Simulation summary

When La₂IrAg (Pnma) is calculated with r²SCAN, the DOS at E_F is 0.76 per eV per atom.

We ran r²SCAN on PdAlIrO₆ (P3̄1c) and found that its DOS at E_F is 0.32 per eV per atom.

We ran r²SCAN on Ca₃Zn₁₁ (Immm) and found that its DOS at E_F is 0.35 per eV per atom.

When CoNiP (P4/nmm) is calculated with r²SCAN, the DOS at E_F is 0.14 per eV per atom.

When Zr₄GaC₂Bi (P6̄m2) is calculated with r²SCAN, the DOS at E_F is 0.29 per eV per atom.

We ran r²SCAN on CaZnGa₂ (Cmcm) and found that its DOS at E_F is 0.32 per eV per atom.

We ran r²SCAN on Nb2CrMn (P4/mmm) and found that its DOS at E_F is 0.46 per eV per atom.

When Ca₂Cu₃Ga₂ (C2/m) is calculated with r²SCAN, the DOS at E_F is 0.39 per eV per atom.

When Ti₃NbAl₂C₂ (P3m1) is calculated with r²SCAN, the DOS at E_F is 0.33 per eV per atom.

When Sc₅Mg₄Ag (P4/mmm) is calculated with r²SCAN, the DOS at E_F is 0.83 per eV per atom.

When LaMg6Ge2 (P4/mmm) is calculated with r²SCAN, the DOS at E_F is 0.28 per eV per atom.

When Cr₄GaGeC₂ (P6̄m2) is calculated with r²SCAN, the DOS at E_F is 0.53 per eV per atom.